Computed values

Task: estimate the HSE06 result for GaAlIn2S4 (Cm) (remark: doubtful: it includes the strain energy of another functional's geometry).
Answer: formation energy referenced to the Ima2 phases of InAlS2 and InGaS2 1.593 meV per atom